Simulation summary

| crystal | symmetry | theory | result |
|---|---|---|---|
| Y5GaSi2 | I4/mcm | DFT-r2SCAN | energy above the convex hull 23 meV per atom; cohesive energy 4.80 eV per atom; N(EF) 0.53 per eV per atom; γ_band 9.92 mJ/(mol K²); ρ_calc 4.75 g/cm3 |
| In3Rh2La2 | C2/m | DFT-r2SCAN | energy above the convex hull 56 meV per atom; cohesive energy 4.44 eV per atom; N(EF) 0.61 per eV per atom; γ_band 10.01 mJ/(mol K²); ρ_calc 8.38 g/cm3 |
| Bi2Ga2Sc5 | Cmce | DFT-r2SCAN | energy above the convex hull 0.0 meV per atom; cohesive energy 4.15 eV per atom; N(EF) 0.35 per eV per atom; γ_band 7.56 mJ/(mol K²); ρ_calc 6.28 g/cm3; spin-orbit-corrected formation energy per atom -0.756 eV per atom |
| AlFeHf | Amm2 | DFT-r2SCAN | energy above the convex hull 9 meV per atom; cohesive energy 5.26 eV per atom; N(EF) 0.56 per eV per atom; γ_band 3.99 mJ/(mol K²); ρ_calc 9.24 g/cm3; spin-orbit-corrected formation energy per atom -0.395 eV per atom |